First-principles data

1. Im-3m Ta(110) on Pbcn CaB2O4(101): r2SCAN+rVV10 with HSE06 band edges (remark: this method failed a lab check: a barrier's change between two metals on one substrate) n-type barrier height 2.25 eV, p-type barrier height 4.97 eV
2. film of Fe(110) on scheelite-type BaWO4(101): r2SCAN+rVV10 with HSE06 band edges n-type barrier height 1.86 eV
3. monolayer phosphorene on TiN(100): r2SCAN+rVV10 with HSE06 band edges (remark: this method failed a lab check: a barrier's change between two contacts, against spectra) n-type barrier height 0.18 eV, p-type barrier height 1.337 eV
4. Pt(111) on ZnWO4(010) (wolframite structure): r2SCAN+rVV10 with HSE06 band edges n-type barrier height 1.32 eV
5. Mg0.6La0.4O1.2 deposited on MoS2 monolayer: r2SCAN with hybrid band edges (remark: a learned potential made the glass; this method failed its lab check) CBO (Mg0.6La0.4O1.2 minus MoS2) 3.399 eV, VBO (barrier for holes from MoS2 into Mg0.6La0.4O1.2) -0.094 eV
6. face-centered cubic Au(100) on tetragonal ZnGa2Te4(100): r2SCAN+rVV10 with HSE06 band edges (remark: this method failed a lab check: a barrier's change between two metals on one substrate) n-type barrier height 1.01 eV, p-type barrier height 0.533 eV
7. c-BN(001)/Ni2B interface: r2SCAN with HSE06 band edges (remark: this method failed its lab check) n-type barrier height 3.34 eV, p-type barrier height 2.44 eV
8. Pd3B on Si(110): r2SCAN with HSE06 band edges (remark: this method failed its lab check) n-type barrier height 0.59 eV, p-type barrier height 0.53 eV
9. I4/mmm WSi2(101) on I41/amd YPO4(100): r2SCAN+rVV10 with HSE06 band edges (remark: this method failed a lab check: a barrier's change between two metals on one substrate) n-type barrier height 2.93 eV, p-type barrier height 4.94 eV
10. film of Ru(0001) on BaO-ended cubic perovskite-type BaTiO3(001): r2SCAN+rVV10 with HSE06 band edges n-type barrier height 2.35 eV
11. P-31m Ta2N(0001) on I4/mmm Sr2ZnN2(001): r2SCAN+rVV10 with HSE06 band edges (remark: this method failed a lab check: a barrier's change between two metals on one substrate) n-type barrier height 0.39 eV, p-type barrier height 1.23 eV
12. face-centered cubic Ac(100) on cubic BaO(100): r2SCAN+rVV10 with HSE06 band edges (remark: this method failed a lab check: a barrier's change between two metals on one substrate) n-type barrier height 0.05 eV, p-type barrier height 3.17 eV